Computed values

r²SCAN predicts that a F interstitial defect in Ba2Sc2O5 [Pbam] (remark: may include the filling of a band) has an interstitial fluorine binding energy of 3.42 eV.
r2SCAN+rVV10 shifted to the HSE06 gap gives Fr4ZnAs2 [R-3m] a static refractive index n(0) of 2.41, a clamped-ion dielectric permittivity ε(∞) of 5.80, a refractive index at a wavelength of 589 nm of 3.09, a Δn (long-wavelength limit) of 0.235, a Δn(589 nm) of 0.247 and a direct absorption edge (α = 1 μm⁻¹) of 1.92 eV.